Q: What does DFT-PBEsol give for Ba2InSbO6 in P4/mmm?
A: The cell volume (Z = 1) is 143.3 Å³ and the volume per atom is 14.33 Å³.

Task: estimate the TM result for barium triselenide in Cmcm.
Answer: cell volume (16 atoms) 523.7 Å³

Task: estimate the r2SCANh result for tetragonal copper(I) sulfide.
Answer: cell volume (12 atoms) 176.0 Å³ and volume per atom 14.67 Å³

Task: estimate the SG4 result for Ca2Zn2SiAl in P-6m2.
Answer: cell volume (6 atoms) 124.5 Å³

Q: What does SevenNet-l3i5 (machine-learned potential) give for Ga2AlP2Sb in Fmmm?
A: The cell volume (24 atoms) is 457.1 Å³.

Q: What does DFT (LDA) give for TlCsBr3 in Pm-3m?
A: The cell volume (Z = 1) is 181.2 Å³.

Task: estimate the r2SCAN+U result for MoTeO6 in P21/c.
Answer: cell volume (Z = 4) 386.2 Å³

Q: What does DFT-HSE06 give for Nb4Zr in C2/m?
A: The cell volume (Z = 2) is 187.8 Å³.

Q: What does r2SCAN+D3(BJ)-ATM give for RhTi2 in I4/mmm?
A: The cell volume is 90.39 Å³ and the number of formula units Z is 2.

Task: estimate the DFT-PBEsol result for PbSn3Cs4Br12 in I4/m.
Answer: cell volume (40 atoms) 1527 Å³ and volume per atom 38.17 Å³

Task: estimate the r2SCAN+U result for NiCsO2F in Ama2.
Answer: cell volume (Z = 4) 333.8 Å³

Q: What does DFT-PBEsol give for bcc molybdenum?
A: The cell volume is 30.61 Å³ and the number of atoms in the cell is 2.

Q: What does DFT-PBEsol give for Mg2PbSiSb4 in I-4?
A: The cell volume (Z = 2) is 524.9 Å³.

Q: What does DFT-PBEsol give for CoPd2ZrSi4 in Pm?
A: The cell volume (Z = 1) is 115.6 Å³.

Task: estimate the DFT-r2SCAN result for Mg5CaP4 in P-3m1.
Answer: cell volume (Z = 1) 204.2 Å³

Task: estimate the DFT (LDA) result for CsH2P in Amm2.
Answer: cell volume 157.7 Å³ and number of formula units Z 2